At the DFT-HSE06 level, InCu2Ga3O6 (C2/m) (remark: doubtful: the cell and its end members may not have kept one structure) shows an energy of mixing from CuGaO2 and InGaO2 in the R-3m structure of 113.0 meV/atom.